Within r²SCAN+rVV10, K<sub>3</sub>SbO<sub>4</sub> (space group P-1) is found to have a net moment of 0.0 μB per atom.